| Crystal | Space group | Method | Remark | Result |
|---|---|---|---|---|
| LiAlP2Se6 | C2 | r²SCAN+rVV10 shifted to the HSE06 gap | - | threshold energy for direct absorption of 1 per micrometer 3.09 eV; calculated absorption onset energy minus bandgap 0.24 eV; threshold energy for direct absorption of 10 per micrometer 3.36 eV; direct absorption coefficient at 589 nm 0.00 per μm; ideal solar cell efficiency η (thickness L = 0.5 μm, direct absorption) 4.0 % |
| triclinic C<sub>12</sub>H<sub>8</sub>MnN<sub>10</sub> | P-1 | r²SCAN+rVV10 shifted to the HSE06 gap | - | threshold energy for direct absorption of 1 per micrometer 3.55 eV; calculated absorption onset energy minus bandgap 0.49 eV; threshold energy for direct absorption of 10 per micrometer 5.55 eV; direct absorption coefficient at 589 nm 0.00 per μm; ideal solar cell efficiency η (thickness L = 0.5 μm, direct absorption) 1.1 % |
| monoclinic Li<sub>2</sub>MnAsO<sub>7</sub>C | P2<sub>1</sub>/m | r²SCAN+U shifted to the HSE06 gap | - | threshold energy for direct absorption of 1 per micrometer 3.09 eV; calculated absorption onset energy minus bandgap 0.15 eV; direct absorption coefficient at 589 nm 0.00 per μm; ideal solar cell efficiency η (thickness L = 0.5 μm, direct absorption) 3.0 % |
| ErYO2(CN2) | P3m1 | r²SCAN shifted to the HSE06 gap | 4f levels left out | threshold energy for direct absorption of 1 per micrometer 6.01 eV; calculated absorption onset energy minus bandgap 0.79 eV; threshold energy for direct absorption of 10 per micrometer 6.32 eV; direct absorption coefficient at 589 nm 0.00 per μm; ideal solar cell efficiency η (thickness L = 0.5 μm, direct absorption) 0.0 % |